{"compound": "hexagonal ScPdGe", "space_group": "#189", "method": "phonons alone in r²SCAN, at 300 K", "mean free path of electrons at 300 K in r2SCAN [nm]": 3.3}
{"compound": "tetragonal PtHg₂", "space_group": "#123", "method": "phonons alone in r²SCAN, at 300 K", "mean free path of electrons at 300 K in r2SCAN [nm]": 15.6}
{"compound": "hexagonal CaIn₂", "space_group": "#194", "method": "phonons alone in r²SCAN, at 300 K", "mean free path of electrons at 300 K in r2SCAN [nm]": 29.5}